SrScAs (space group I4/mmm)
functional: r2SCAN+rVV10
unit cell volume (Z = 4): 311.3 Å³

cubic Laves phase NdPt$_{2}$
functional: GGA-PBE
conventional cell volume (24 atoms): 475.4 Å³

NaAlZr$_{2}$O$_{6}$ (space group P4/mmm)
functional: MACE-MPA-0 (machine-learned potential)
unit cell volume: 140.7 Å³
number of formula units Z: 1

Ga$_{2}$SiTe (space group I$\bar{4}$2d)
functional: DFT-LDA
unit-cell volume (16 atoms): 400.3 Å³
volume per atom: 25.02 Å³

PbGaSnH (space group P3m1)
functional: GGA-PBEsol
volume of the conventional unit cell: 81.68 Å³
number of atoms in the cell: 4
volume per atom: 20.42 Å³

BaTiS$_{3}$ (space group P4mm)
functional: SCAN
cell volume: 113.1 Å³
number of atoms in the cell: 5
volume per atom: 22.62 Å³

GeSiO$_{4}$ (space group P$\bar{4}$2$_{1}$m)
functional: GGA-PBEsol
unit cell volume: 103.4 Å³
number of formula units Z: 2

BeCd$_{2}$S$_{2}$Se (space group I4mm)
functional: GGA-PBEsol
cell volume V (12 atoms): 223.6 Å³
volume per atom: 18.63 Å³